W<sub>2</sub>Ga<sub>5</sub> (P4/mbm, No. 127) was studied in r²SCAN, where its states at the Fermi level equals 0.40 per eV per atom.